Calculations on Mg2Rh5SiP2 in P4/mbm with r2SCAN yield an absorption cross section per unit volume of a small sphere in water from 400 to 700 nm of 17 μm²/μm³ and an absorption cross section per unit volume of a small sphere in water from 700 to 1350 nm of 6.0 μm²/μm³.
With r2SCAN+rVV10 shifted to the HSE06 gap, we obtain for TlYI₄ in C2/m a calculated E_onset − E_g of 0.62 eV, a direct absorption edge (α = 10 μm⁻¹) of 3.90 eV, an optical absorption coefficient for vertical transitions at a wavelength of 589 nm of 0.00 per μm and a limiting efficiency of a 0.5-micrometre-thick solar cell based on the direct absorption spectrum of 3.5 %.